{"formula": "Nb3TeBr3Cl4 (01-11) surface", "sg": "P3m1, No. 156", "xc": "r2SCAN+rVV10", "remark": "may be polar", "surface energy [J m⁻²]": 0.41}